With MACE-MPA-0 (machine-learned potential), we obtain for anatase-type zirconium dioxide a unit cell volume (Z = 4) of 179.9 Å³.

With GGA-PBEsol, we obtain for tetragonal LaCuRhGe₂ in I-4m2, no. 119 a unit cell volume of 180.5 Å³ and a number of atoms in the cell of 10.

Calculations on cubic Ca₃Rh₄Ge₄ in I-43m, no. 217 with r²SCAN yield a unit cell volume of 432.3 Å³ and a number of atoms in the cell of 22.

With r²SCAN, we obtain for rhombohedral PbBi₂HfO₆ in R3, no. 146 a unit cell volume (hexagonal axes) of 470.1 Å³, a number of formula units Z of 3 and a volume per atom of 15.67 Å³.

With SevenNet-l3i5 (machine-learned potential), we obtain for face-centered cubic ruthenium a unit cell volume (4 atoms) of 55.92 Å³ and a volume per atom of 13.98 Å³.

With PET-OMat-S (machine-learned potential), we obtain for triclinic TaNb₂Mo₃Co₁₅Pt₃ in P1, no. 1 a unit cell volume of 299.7 Å³ and a number of atoms in the cell of 24.

Calculations on rhombohedral LAO with MACE-MPA-0+D3(BJ) (machine-learned potential) yield a unit cell volume (hexagonal axes) of 328.3 Å³ and a number of atoms in the cell of 30.

With SevenNet-0 (machine-learned potential), we obtain for Ba4As in Pm-3m a unit cell volume of 280.6 Å³ and a number of atoms in the cell of 5.

With r²SCAN, we obtain for hexagonal Sc₃RuIr₂Al₃ in P-62m, no. 189 a unit cell volume (Z = 1) of 150.4 Å³ and a volume per atom of 16.71 Å³.

Calculations on monoclinic ordered Sn₀.₂₅Ge₀.₇₅S in Pm, no. 6 with GGA-PBEsol yield a unit cell volume (8 atoms) of 165.7 Å³ and a volume per atom of 20.71 Å³.

With DFT-LDA, we obtain for InAlSe2 in I-42d a unit cell volume of 404.7 Å³, a number of formula units Z of 4 and a volume per atom of 25.29 Å³.

With PET-OMat-S (machine-learned potential), we obtain for orthorhombic Co₅Al in Amm2, no. 38 a unit cell volume (12 atoms) of 134.0 Å³ and a volume per atom of 11.17 Å³.

Calculations on rhombohedral CaGeTe₂ in R-3m, no. 166 with r2SCAN+rVV10 yield a unit cell volume (hexagonal axes, Z = 3) of 353.5 Å³ and a volume per atom of 29.46 Å³.

Calculations on Ni7PtSn8 in P-3m1 with HISS yield a unit cell volume (Z = 1) of 273.0 Å³.

Calculations on SrMg5Bi4 in P-3m1 with PET-OMat-S+D3(BJ) (machine-learned potential) yield a unit cell volume (Z = 1) of 292.2 Å³ and a volume per atom of 29.22 Å³.

With r²SCAN, we obtain for SrIrPtGe2 in P4/nmm a unit cell volume (Z = 2) of 191.4 Å³.

With r²SCAN, we obtain for hexagonal AgZnSiO₂(BO₃) in P6₅, no. 170 a unit cell volume of 920.7 Å³ and a number of formula units Z of 6.

Calculations on rhombohedral LiZr₂N₃ in R3m, no. 160 with r²SCAN yield a unit cell volume (hexagonal axes, 18 atoms) of 223.0 Å³ and a volume per atom of 12.39 Å³.

With GGA-PBEsol, we obtain for Na2MgGeTe4 in I-42m a unit cell volume of 456.3 Å³ and a number of atoms in the cell of 16.

Calculations on monoclinic NaBa₂Cu₃S₅ in C2/m, no. 12 with HSE06+D3 yield a unit cell volume (44 atoms) of 887.9 Å³.

Calculations on orthorhombic Li₃Ag₇Sn₂ in Fmmm, no. 69 with r²SCAN yield a unit cell volume of 843.4 Å³ and a number of atoms in the cell of 48.

Calculations on rhombohedral Ca₂BiInO₆ in R3, no. 146 with r²SCAN yield a unit cell volume (hexagonal axes) of 408.9 Å³ and a number of formula units Z of 3.

Calculations on monoclinic Cs₂SiS₃ in C2/m, no. 12 with r²SCAN yield a unit cell volume of 809.5 Å³ and a number of formula units Z of 4.

With r²SCAN, we obtain for orthorhombic dichromium boride a unit cell volume (Z = 16) of 443.2 Å³.